First-principles data

Pd6Sn2P [P-62m, No. 189] / r²SCAN / elastic constant (C11): 224 GPa / elastic constant (C12): 130 GPa / elastic constant (C13): 139 GPa / elastic constant (C33): 167 GPa / elastic constant (C44): 65.6 GPa
Na2BaCrO4 [I-42m, No. 121] / r2SCAN+U / energy above hull: 19 meV/atom / density: 4.20 g/cm³
K3Sr2NpO6 [C2/m, No. 12] / r2SCAN+U / field gradient Vzz (Sr): 8.45 ×10²¹ V/m² / field gradient's asymmetry (Sr): 0.04 / quadrupole coupling size (Sr): 62.3 MHz / highest NQR line (Sr): 10.4 MHz
RbFeBP2O8(OH) [P2_1/c, No. 14] / r2SCAN+U / electrons per atom (filled shells, B 2p): 1.1 / band centre from the valence band top (filled shells, B 2p): -6.64 eV / electrons per atom (filled shells, P 3p): 1.1 / band centre from the valence band top (filled shells, P 3p): -5.23 eV / electrons per atom (filled shells, O 2p): 5.1 / band centre from the valence band top (filled shells, O 2p): -3.01 eV
SnTe2 [P-3m1, No. 164], (01-12)-oriented surface / r²SCAN / work function: 5.38 eV
U2Pd2Sn [P4/mbm, No. 127] / r²SCAN / states at Fermi level with spin-orbit coupling: 0.94 per eV per atom
beta-Y5Mg24, (100)-oriented surface, 2 Mg termination above 2 Y / r²SCAN / outer atoms move out from slab middle (Mg): 0.00 Å
Nb4Ru4Si7 [I4/mmm, No. 139] / r²SCAN / magnetic moment: 0.00 μB/atom
LaEr3S6 [P2_1/m, No. 11], (001)-oriented surface, S termination above ErS, from the bulk band edges / r²SCAN (remark: 4f levels left out) / surface electron affinity: 3.95 eV
α-Ti3AlC2(0001) grown on orthorhombic BaPd(010) / r2SCAN+rVV10 / work of separation: 1.78 J/m² / shortest distance across: 2.46 Å / contact potential: 2.66 eV
Ca6Bi2AsP [P2_1/c, No. 14] / r2SCAN+rVV10 / shear modulus: 21.0 GPa / Young's modulus: 53.7 GPa / Poisson ratio: 0.28 / density: 4.01 g/cm³ / hydrostatic bulk modulus: 39.9 GPa / universal anisotropy index: 0.18
Ti3Mn5In [Imm2, No. 44] / WC (remark: doubtful: it includes the strain energy of another functional's geometry) / energy of mixing from Ti8In and Mn8In in the I4/mmm structure: -139.6 meV/atom